DFT results

chalcopyrite ZnSnN2, oxygen atom occupying a nitrogen lattice site (O_N), host decomposition products as atomic reservoirs; r2SCAN with HSE06 band edges (remark: further charges may be stable); E_f(q = +1, E_F = E_VBM): -0.94 eV
cubic Ga4SbAs3 (P-43m, #215), gallium vacancy (V_Ga), in the growth environment that most promotes this defect; r2SCAN+rVV10 with HSE06 band edges (remark: further charges may be stable); E_f(q = +3, E_F = E_VBM): 2.71 eV; E_f(q = +2, E_F = E_VBM): 2.88 eV; E_f(q = +1, E_F = E_VBM): 2.65 eV; E_f(q = -1, E_F = E_VBM): 2.87 eV; E_f(q = -2, E_F = E_VBM): 3.32 eV; E_f(q = -3, E_F = E_VBM): 4.14 eV
Al2Ge2O7 (C2/c), interstitial Al, in the growth that favours it most; r2SCAN with HSE06 band edges; E_f(q = +3, E_F = E_VBM): -5.63 eV; E_f(q = +1, E_F = E_VBM): 1.29 eV; E_f(q = 0, E_F = E_VBM): 6.81 eV
cubic Hf3N4, phosphorus atom occupying a nitrogen lattice site (P_N), host decomposition products as atomic reservoirs; r2SCAN with HSE06 band edges; E_f(q = +2, E_F = E_VBM): 5.09 eV; E_f(q = +1, E_F = E_VBM): 6.21 eV; E_f(q = 0, E_F = E_VBM): 6.09 eV